First-principles data

HSE06+D3(BJ) gives BiSbS₂Te (Cm) (remark: doubtful: the cell and its end members may not have kept one structure) a ΔE_mix vs. R3m Bi₂S₂Te and R3m Sb₂S₂Te of -0.027 meV/atom.